First-principles data

r2SCAN predicts that NbV5Mo4 [#123] has a colour CIELAB (L*) of 82, a colour CIELAB (a*) of -2, a colour CIELAB (b*) of 3 and a colour CIELAB (C*) of 4. the study of adsorption in HSE06 (starting from r²SCAN's structures) predicts that the (0001) surface of PtAu2 [P-3m1] has an adsorption energy of H by HSE06 of 0.08 eV, an adsorption energy of CO by HSE06 of -0.32 eV and an adsorption energy of H less that of CO by HSE06 of 0.40 eV. r²SCAN+rVV10 predicts that Rb3Pr2YSe6 [#12] has a distance to the next valence band of 0.00 eV. r2SCAN gives Zr7Zn [#123] a volume of 22.0 Å³ per atom.